First-principles data

Ni5ZrO4(BO3)2 (Pmc21, #26) | r2SCAN+U | me*: 2.10 m0
RbAlTe2 (C2/c, #15) | mBEEF (remark: doubtful: it relaxed to a cell whose proportions differ from the given one's by over 8%) | me*: 0.82 m0
C4H12B10O4 (P-1, #2) | r2SCAN+rVV10 | me*: 2.10 m0
K2SbBr5 (C2, #5) | r2SCAN+rVV10 | me*: 0.45 m0
AgHgCl (Pmn21, #31) | r2SCAN+rVV10 | me*: 0.23 m0
Ca2ScMoO6 (C2/m, #12) | r2SCAN+U | me*: 1.10 m0
LiClF2 (R-3m) | r2SCAN | me*: 0.95 m0
C12H8AgN5O3 (C2, #5) | rVV10 | me*: 2.65 m0
C5H8N4O4 (Cc, #9), 4 GPa | HSE06+D3(BJ) | me*: 3.35 m0
ScInAlN3 (P3m1), +2.4% uniaxial strain along [0001], other dimensions held | LAK | me*: 0.32 m0
K3GaSb2 (Ibam) | r2SCAN+rVV10 | me*: 0.65 m0
LaPSe (Pnma, #62) | r2SCAN+rVV10 | me*: 0.42 m0
YTeO3(NO3) (Cmce, #64) | r2SCAN+rVV10 | me*: 11.00 m0
Fe2Al3Ga (C2, #5) | r2SCAN+rVV10 (remark: doubtful) | me*: 3.17 m0
LaAg5F8 (I-4m2, #119) | r2SCAN | me*: 0.56 m0
BaTa2S6 (C2/m, #12), +2% equibiaxial strain in (100), other strain components zero | r2SCAN | me*: 0.87 m0
SrO2 (Pnma, #62) | PBEsol (remark: doubtful: the k-points may have missed a band edge, or a crossing of bands) | me*: 1.13 m0
KLi2AcSb2 (P-3m1) | r2SCAN+rVV10 | me*: 0.65 m0
KNaB12H12 (P1) | r2SCAN | me*: 0.56 m0
Ba2LaMoO6 (P21/c, #14) | r2SCAN+U | me*: 1.10 m0
CsGdMnS3 (Cmcm, #63) | r2SCAN+rVV10 | me*: 2.80 m0
CsRbGd2Te4 (P-6m2, #187) | r2SCAN+rVV10 | me*: 0.60 m0
AgTlTe (Cmcm) | PBEsol (remark: doubtful: the gap is so narrow that the bands may be inverted) | me*: 0.07 m0
LiYPtPb (F-43m, #216) | MS2 | me*: 0.40 m0